DFT results

SnMgLa (#139) by r²SCAN => cell volume V (12 atoms) 347.9 Å³
Cr3Si-type V₃Ge by SCAN => conventional cell volume 105.0 Å³, number of atoms in the cell 8, volume per atom 13.13 Å³
cubic CdTe by GGA-PBE => unit-cell volume 290.1 Å³, number of atoms in the cell 8
TaHf₂N₂ (#166) by GGA-PBEsol => volume of the conventional unit cell (hexagonal axes) 197.5 Å³, number of formula units Z 3
NbO2Br (Pnma) by r2SCAN+rVV10 => unit-cell volume (16 atoms) 276.8 Å³
ScKSSe (#160) by r²SCAN => unit cell volume (hexagonal axes) 294.9 Å³, number of atoms in the cell 12
Al₄Mo₃ (#139) by GGA-PBEsol => cell volume V (14 atoms) 210.9 Å³, volume per atom 15.06 Å³
lithium niobate-type MgGeO₃ by HSEsol => cell volume (hexagonal axes) 276.6 Å³, number of atoms in the cell 30
Ga₄Ag₄TeSSe₆ (#1) by GGA-PBEsol => cell volume 400.4 Å³, number of atoms in the cell 16, volume per atom 25.02 Å³
CS2 (P42/mnm) by rev-vdW-DF2 => unit cell volume 157.3 Å³, number of atoms in the cell 6, volume per atom 26.22 Å³
FeRu3 (C2/m) by HSE (remark: not the ground state) => conventional cell volume (8 atoms) 106.9 Å³
PdNiPt₂Si₄ (#6) by PET-OMat-S (machine-learned potential) => unit-cell volume (16 atoms) 232.1 Å³
TlCsSe (#129) by HSE => cell volume V 236.9 Å³, number of formula units Z 2
Y2Cu5Bi (P21/m) by r²SCAN => unit cell volume (32 atoms) 595.8 Å³
Ge3Si2C3 (Fmm2) by PET-OMat-S+D3(BJ) (machine-learned potential) => volume of the unit cell (32 atoms) 426.4 Å³
Mn3Al2Si3O12 (Ia-3d) by r2SCAN+U => unit cell volume 1570 Å³, number of atoms in the cell 160
RhCr (#38) by GGA-PBEsol => unit cell volume 149.7 Å³, number of atoms in the cell 12
chalcopyrite AgAlS2 (I-42d) by GGA-PBEsol => unit cell volume 330.8 Å³, number of atoms in the cell 16
K₃IBr₂ (#164) by MACE-MPA-0 (machine-learned potential) => unit cell volume (Z = 1) 243.3 Å³
ZrWO4 (P21/c) by r²SCAN => volume of the unit cell (72 atoms) 825.8 Å³
InCuNaS₃ (#44) by MACE-MPA-0 (machine-learned potential) => volume of the unit cell (12 atoms) 245.0 Å³, volume per atom 20.41 Å³
CuKF₆ (#148) by PET-MAD-S 1.6 (machine-learned potential) => conventional cell volume (hexagonal axes) 326.6 Å³, number of formula units Z 3, volume per atom 13.61 Å³
AlLa₃Br₃ (#221) by r2SCAN+rVV10 => conventional cell volume 231.9 Å³, number of formula units Z 1
Al₃InPd₂ (#42) by GGA-PBEsol => unit cell volume 405.4 Å³, number of formula units Z 4
Pt₆PdNi₂ (#162) by r²SCAN => unit-cell volume 130.5 Å³, number of atoms in the cell 9, volume per atom 14.50 Å³
NiNbCs₂S₄ (#70) by r2SCAN+rVV10 => unit cell volume 1905 Å³, number of formula units Z 8, volume per atom 29.76 Å³
Pt₂Hf₂Ca (#139) by HSE => cell volume (10 atoms) 227.2 Å³
NbTaN₂ (#7) by GGA-PBEsol => conventional cell volume 85.22 Å³, number of atoms in the cell 8, volume per atom 10.65 Å³
Sc₃RbTe₄ (#194) by r²SCAN => unit cell volume 474.2 Å³, number of atoms in the cell 16
IrAlCl₆ (#43) by r2SCAN+rVV10 => unit cell volume (64 atoms) 1399 Å³
MgCdY₂As₂O₂ (#115) by r²SCAN => volume of the unit cell 149.1 Å³, number of atoms in the cell 8
Ru₂BiKO₆ (#123) by GGA-PBE => conventional cell volume 123.5 Å³, number of atoms in the cell 10